Computed values

Task: estimate the DFT-PBEsol result for Ge2Si (I41/amd) (+2% biaxial strain in the (001) plane).
Answer: theoretical direct band gap 0.368 eV

Task: estimate the DFT-r2SCAN result for Li₂CeBr₂Cl₄ (C2/m, #12).
Answer: electronic contribution to the dielectric constant from r2SCAN 4.08

Task: estimate the r²SCAN+U result for CsZnFeF₆ (Imma, #74).
Answer: density 4.31 g/cm3 and energy above the convex hull of competing phases -19 meV atom⁻¹

Task: estimate the DFT-r2SCAN result for LuYBi₂O₆ (R3, #146).
Answer: theoretical minimum vertical gap between the valence and conduction bands 3.74 eV